Calculated properties

crystal, space group, theory, remark, result
trigonal NiCd2O3, "P-3m1, #164", HSE03, other calculations of this phase find no net moment, total spin moment 2.00 μB/formula unit
monoclinic Cu2ICl3, "Pm, #6", r2SCAN+U+rVV10, -, magnetic moment 0.00 μB per formula unit
hexagonal chromium(II) oxide (CrO), "P-62m, #189", r2SCAN+SOC, not the ground state, total spin moment 3.62 μB/formula unit
BaTa6O16, Amm2, HSE06 hybrid DFT, -, magnetic moment 0.00 μB/formula unit
rhombohedral TiLi5B4, "R-3m, #166", r2SCAN meta-GGA, -, net moment per formula unit 0.00 μB
tetragonal V2TiSb, "P42/mmc, #131", DFT (PBE), -, magnetic moment 0.00 μB per formula unit
orthorhombic AlY3N, "Cmcm, #63", r2SCAN meta-GGA, -, net moment 0.00 μB per formula unit
monoclinic Ag2Pd3Ni5, "C2, #5", r2SCAN+rVV10, another spin order may be lower, magnetic moment 4.75 μB/formula unit
tetragonal Pt4Co5, "I4/mmm, #139", r2SCAN meta-GGA, -, net moment 11.38 μB/formula unit
ZnTeO3, Pnma, r2SCAN+rVV10, -, net moment 0.00 μB/formula unit
triclinic CuPbAsO4, "P-1, #2", r2SCAN meta-GGA, -, total magnetic moment 0.00 μB/formula unit
trigonal Fe7Pd2, "P-31m, #162", r2SCAN+SOC, another spin order may be lower, total magnetic moment 21.24 μB/formula unit
tetragonal Ac2YbS4, "I-42d, #122", r2SCAN meta-GGA, -, total magnetic moment 0.00 μB/formula unit
tetragonal OsTa8, "I4/mmm, #139", r2SCAN+rVV10, -, total spin moment per formula unit 0.00 μB
L10 PdMn, -, r2SCAN meta-GGA, not the ground state, total magnetic moment per formula unit 4.59 μB
rhombohedral CrRbTe2, "R3m, #160", DFT (PBEsol), -, net moment 3.0 μB per formula unit
KMnZrF7, Cmcm, PBE+U, other calculations of this phase find no net moment, total spin moment per formula unit 5.0 μB
tetragonal Ni3Pd, "I4/mmm, #139", r2SCAN+rVV10, -, magnetic moment 2.67 μB/formula unit
orthorhombic CoY2BaO5, "Pnma, #62", r2SCAN+U, -, magnetic moment 0.00 μB per formula unit
tetragonal Ta2CSe, "P4/nmm, #129", r2SCAN meta-GGA, -, net moment 0.00 μB per formula unit
rhombohedral TbLiSe2, "R-3m, #166", PBEsol+SOC, other calculations of this phase find no net moment, net magnetic moment 5.93 μB/formula unit
orthorhombic NiCoPd8Fe6, "Cmmm, #65", r2SCAN meta-GGA, another spin order may be lower, total spin moment 24.49 μB per formula unit
tetragonal Hf3Ba4O9F2, "P4/nmm, #129", r2SCAN+rVV10, -, net magnetic moment per formula unit 0.00 μB
rhombohedral ZnSBr2, "R3m, #160", r2SCAN meta-GGA, -, magnetic moment 0.00 μB per formula unit
CrBeB, Cmcm, DFT (PBE), -, magnetic moment 0.00 μB/formula unit
LaBi2I5, P21/m, r2SCAN+rVV10, -, total magnetic moment 0.00 μB per formula unit
orthorhombic Ir2Ho2Si, "Immm, #71", r2SCAN meta-GGA, 4f moments left out, net magnetic moment 0.00 μB per formula unit
tetragonal BiBaTe3, "P4/nmm, #129", r2SCAN+rVV10, -, net magnetic moment 0.00 μB per formula unit
hexagonal Sn2NiTe3, "P63/mmc, #194", r2SCAN+rVV10, -, net magnetic moment 0.00 μB/formula unit
γ-Ca2SiO4, Pnma, r2SCAN+rVV10, -, magnetic moment 0.00 μB/formula unit
rhombohedral lutetium oxychloride (LuOCl), "R-3m, #166", r2SCAN+D4, -, magnetic moment per formula unit 0.00 μB
hexagonal Fe2BP3O12, "P63/m, #176", DFT (PBE), in its own antiferromagnetic order, net moment 0.00 μB per formula unit